Calculated properties

Q: What does r2SCAN meta-GGA give for Sc5Pd2Au (I4/mcm)?
A: The volume per atom is 20.2 Å³/atom.

Q: What does r²SCAN+U+rVV10 give for KAg2NiCl8 (P-1, #2)?
A: The volume per atom is 25.4 Å³/atom.

Q: What does DFT (PBEsol) give for γ′-Ni4N (+1.2% (001) biaxial strain)?
A: The volume per atom is 10.1 Å³/atom.

Task: estimate the r2SCAN meta-GGA result for Cu2Ga2TeSe3 (C2, #5).
Answer: volume per atom 23.1 Å³/atom

Q: What does vdW-DF-cx give for AgRhS2 (P-3m1)?
A: The volume per atom is 17.0 Å³/atom.

Q: What does r2SCAN meta-GGA give for Sr2P2TeO9 (P-1, #2)?
A: The volume per atom is 13.9 Å³/atom.

Q: What does r²SCAN+U give for perovskite YCrO3?
A: The volume per atom is 10.9 Å³/atom.

Q: What does OFR2 give for W2IrPt (I4/mmm, #139)?
A: The volume per atom is 14.9 Å³/atom.

Q: What does r2SCAN meta-GGA give for Sr3Au4Sn2 (C2/m, #12)?
A: The volume per atom is 26.4 Å³/atom.

Q: What does PET-OMat-S (machine-learned potential) give for Cs4RbKSb2 (P-62m)?
A: The volume per atom is 54.0 Å³/atom.

Task: estimate the r2SCAN meta-GGA result for a random substitutional alloy of Ga0.267Mn0.733Ni (Pm-3m, #221) (remark: The cell didn't keep the structure that is given, since it was strained by 5%, so its values are those of a distorted form).
Answer: volume per atom 12.2 Å³/atom

Q: What does DFT (PBEsol) give for Ta4Mo3 (I4/mmm) (-1% uniaxial strain along [100])?
A: The volume per atom is 16.4 Å³/atom.

Q: What does MACE-MPA-0 (machine-learned potential) give for Y2SiSe (I41/amd, #141)?
A: The volume per atom is 24.8 Å³/atom.

Q: What does LAK give for RuPtAl2 (P4/mmm, #123)?
A: The volume per atom is 13.9 Å³/atom.

Task: estimate the r2SCAN meta-GGA result for Mn2S3 (P-31c, #163).
Answer: volume per atom 18.4 Å³/atom

Task: estimate the PET-OMAD-S (machine-learned potential) result for In2AsBi (I-42d).
Answer: volume per atom 32.7 Å³/atom

Task: estimate the r2SCAN meta-GGA result for Sr3AlO (Pm-3m, #221).
Answer: volume per atom 27.6 Å³/atom

Q: What does r2SCAN meta-GGA give for Sr2Ir2In3 (C2/m, #12)?
A: The volume per atom is 24.3 Å³/atom.

Task: estimate the r2SCAN meta-GGA result for LaMnPtGe2 (I-4m2, #119) (-3% (001) biaxial strain).
Answer: volume per atom 18.9 Å³/atom

Task: estimate the AM05 result for K2InCl5 (C2, #5).
Answer: volume per atom 36.4 Å³/atom

Task: estimate the r²SCAN+rVV10 result for SnGeSb2S5 (R3m).
Answer: volume per atom 24.2 Å³/atom

Task: estimate the DFT (PBEsol) result for Hf7AlC2N2 (Pmm2, #25).
Answer: volume per atom 15.0 Å³/atom

Q: What does AM05 give for InAl2NP2 (Imm2, #44) (at a pressure of 8 GPa)?
A: The volume per atom is 17.2 Å³/atom.

Q: What does DFT-LDA give for Sc3Zr (Pmmn, #59)?
A: The volume per atom is 22.1 Å³/atom.